| Formula | Symmetry | Method | Mean distance between the strontium site and the 7 closest atoms [Å] |
|---|---|---|---|
| monoclinic SrMgPO₄F | No. 15 | r2SCAN | 2.559 |